Calculated properties

When the (0001) surface of Hf3TaC4 (R-3m) (ending in half a plane of Hf over C and Ta) is calculated with DFT (r2SCAN), the workfunction is 3.51 eV.